Simulation summary

the potassium protactinium tungsten oxide KPaWO6 [No. 74] was studied in hybrid DFT (HSE06), where its calculated direct band gap equals 3.45 eV, its calculated Eg (with SOC) equals 3.26 eV and its calculated lowest direct energy gap with spin–orbit effects equals 3.26 eV.